Task: estimate the HSE06 hybrid DFT result for ZnGaGeN3 (Cc).
Answer: magnetization M 0.00 μB/atom